{"compound": "amorphous Zr50Ta28Nb22 oxide", "method": "r2SCAN+rVV10", "remark": "a learned potential made the glass", "harmonic heat capacity at 500 K [J/g·K]": 0.469, "harmonic heat capacity at 600 K [J/g·K]": 0.486}
{"compound": "non-crystalline SiBAlOx (Si:B:Al = 45:32:23)", "method": "r2SCAN+rVV10", "remark": "a learned potential made the glass; the cells have voids", "harmonic heat capacity at 100 K [J/g·K]": 0.288, "harmonic heat capacity at 150 K [J/g·K]": 0.443, "harmonic heat capacity at 200 K [J/g·K]": 0.577, "harmonic heat capacity at 250 K [J/g·K]": 0.691, "harmonic heat capacity at 300 K [J/g·K]": 0.788, "harmonic heat capacity at 400 K [J/g·K]": 0.938}
{"compound": "a-Fe–Si–B–C (81 at.% Fe, 3.5 at.% Si, 13.5 at.% B and 2 at.% C)", "method": "r2SCAN", "remark": "a learned potential made the glass", "harmonic heat capacity at 100 K [J/g·K]": 0.236, "harmonic heat capacity at 150 K [J/g·K]": 0.334, "harmonic heat capacity at 200 K [J/g·K]": 0.393, "harmonic heat capacity at 250 K [J/g·K]": 0.429, "harmonic heat capacity at 300 K [J/g·K]": 0.452, "harmonic heat capacity at 400 K [J/g·K]": 0.479}
{"compound": "non-crystalline ZnWSnOx (Zn:W:Sn = 69:19:12)", "method": "r2SCAN+rVV10", "remark": "a learned potential made the glass", "harmonic heat capacity at 100 K [J/g·K]": 0.195, "harmonic heat capacity at 150 K [J/g·K]": 0.273, "harmonic heat capacity at 200 K [J/g·K]": 0.332, "harmonic heat capacity at 250 K [J/g·K]": 0.376, "harmonic heat capacity at 300 K [J/g·K]": 0.408, "harmonic heat capacity at 400 K [J/g·K]": 0.449}
{"compound": "non-crystalline AlGeSrOx (Al:Ge:Sr = 53:36:11)", "method": "r2SCAN+rVV10", "remark": "a learned potential made the glass", "harmonic heat capacity at 100 K [J/g·K]": 0.219, "harmonic heat capacity at 150 K [J/g·K]": 0.341, "harmonic heat capacity at 200 K [J/g·K]": 0.442, "harmonic heat capacity at 250 K [J/g·K]": 0.524, "harmonic heat capacity at 300 K [J/g·K]": 0.588, "harmonic heat capacity at 400 K [J/g·K]": 0.677}
{"compound": "non-crystalline SnInSiWOx (Sn:In:Si:W = 56:24:12:8)", "method": "r2SCAN+rVV10", "remark": "a learned potential made the glass", "harmonic heat capacity at 500 K [J/g·K]": 0.451, "harmonic heat capacity at 600 K [J/g·K]": 0.468}
{"compound": "non-crystalline HfSiZrAlOx (Hf:Si:Zr:Al = 42:24:23:11)", "method": "r2SCAN+rVV10", "remark": "a learned potential made the glass", "harmonic heat capacity at 100 K [J/g·K]": 0.148, "harmonic heat capacity at 150 K [J/g·K]": 0.228, "harmonic heat capacity at 200 K [J/g·K]": 0.292, "harmonic heat capacity at 250 K [J/g·K]": 0.341, "harmonic heat capacity at 300 K [J/g·K]": 0.380, "harmonic heat capacity at 400 K [J/g·K]": 0.432}
{"compound": "non-crystalline hafnium tantalum oxide (Ta/(Hf+Ta) = 0.21)", "method": "r2SCAN+rVV10", "remark": "a learned potential made the glass", "harmonic heat capacity at 100 K [J/g·K]": 0.118, "harmonic heat capacity at 150 K [J/g·K]": 0.174, "harmonic heat capacity at 200 K [J/g·K]": 0.217, "harmonic heat capacity at 250 K [J/g·K]": 0.250, "harmonic heat capacity at 300 K [J/g·K]": 0.274, "harmonic heat capacity at 400 K [J/g·K]": 0.306}
{"compound": "a-NiP (atomic ratio Ni:P = 75:25)", "method": "r2SCAN", "remark": "a learned potential made the glass", "harmonic heat capacity at 100 K [J/g·K]": 0.244, "harmonic heat capacity at 150 K [J/g·K]": 0.333, "harmonic heat capacity at 200 K [J/g·K]": 0.384, "harmonic heat capacity at 250 K [J/g·K]": 0.413, "harmonic heat capacity at 300 K [J/g·K]": 0.432, "harmonic heat capacity at 400 K [J/g·K]": 0.452}
{"compound": "amorphous Sb24Te44Se32", "method": "r2SCAN+rVV10", "remark": "a learned potential made the glass", "harmonic heat capacity at 500 K [J/g·K]": 0.223, "harmonic heat capacity at 600 K [J/g·K]": 0.224}
{"compound": "melt-quenched amorphous Si–B–C–H (37 at.% Si, 18 at.% B, 5 at.% C and 40 at.% H, density 1.777 g/cm³)", "method": "r2SCAN+rVV10", "remark": "a learned potential made the glass; the alloy has partly unmixed", "harmonic heat capacity at 100 K [J/g·K]": 0.380, "harmonic heat capacity at 150 K [J/g·K]": 0.579, "harmonic heat capacity at 200 K [J/g·K]": 0.749, "harmonic heat capacity at 250 K [J/g·K]": 0.890, "harmonic heat capacity at 300 K [J/g·K]": 1.01, "harmonic heat capacity at 400 K [J/g·K]": 1.18}
{"compound": "non-crystalline Si0.514N0.486:H (30 at.% H, ρ = 2.530 g/cm³)", "method": "r2SCAN+rVV10", "remark": "a learned potential made the glass", "harmonic heat capacity at 100 K [J/g·K]": 0.205, "harmonic heat capacity at 150 K [J/g·K]": 0.368, "harmonic heat capacity at 200 K [J/g·K]": 0.524, "harmonic heat capacity at 250 K [J/g·K]": 0.668, "harmonic heat capacity at 300 K [J/g·K]": 0.794, "harmonic heat capacity at 400 K [J/g·K]": 0.993}
{"compound": "non-crystalline As–Se–S (34 at.% As, 32 at.% Se and 34 at.% S)", "method": "r2SCAN+rVV10", "remark": "a learned potential made the glass", "harmonic heat capacity at 100 K [J/g·K]": 0.253, "harmonic heat capacity at 150 K [J/g·K]": 0.311, "harmonic heat capacity at 200 K [J/g·K]": 0.344, "harmonic heat capacity at 250 K [J/g·K]": 0.363, "harmonic heat capacity at 300 K [J/g·K]": 0.374, "harmonic heat capacity at 400 K [J/g·K]": 0.387}
{"compound": "non-crystalline Si-O-N (N/(N+O) = 0.38)", "method": "r2SCAN+rVV10", "remark": "a learned potential made the glass; the cells have voids", "harmonic heat capacity at 500 K [J/g·K]": 0.965, "harmonic heat capacity at 600 K [J/g·K]": 1.03}
{"compound": "non-crystalline Si-Ca-B-O-N (cation ratio Si:Ca:B = 51:39:10, N/(N+O) = 0.18)", "method": "r2SCAN+rVV10", "remark": "a learned potential made the glass", "harmonic heat capacity at 100 K [J/g·K]": 0.283, "harmonic heat capacity at 150 K [J/g·K]": 0.437, "harmonic heat capacity at 200 K [J/g·K]": 0.559, "harmonic heat capacity at 250 K [J/g·K]": 0.657, "harmonic heat capacity at 300 K [J/g·K]": 0.736, "harmonic heat capacity at 400 K [J/g·K]": 0.852}
{"compound": "amorphous Si62P20Zn18 oxide", "method": "r2SCAN+rVV10", "remark": "a learned potential made the glass", "harmonic heat capacity at 500 K [J/g·K]": 0.873, "harmonic heat capacity at 600 K [J/g·K]": 0.928}